W2NiB2 (space group Immm, No. 71)
functional: r2SCAN
plasma energy ħω_p along a: 3.5 eV
Drude plasma frequency along b: 3.6 eV
c-axis plasma frequency: 3.4 eV

CaAuIn2 (space group Cmcm)
functional: PBEsol + spin-orbit coupling
unscreened plasma energy ħω_pl: 4.3 eV
⟨v_F²⟩^(1/2): 0.73 ×10⁶ m/s
Fermi-level density of states g(EF) summed over spin: 0.31 per eV per atom
Eliashberg coupling constant λ: 0.26
transport EPC parameter: 0.26
phonon energy ħω where cumulative λtr(ω) reaches λtr/2: 10 meV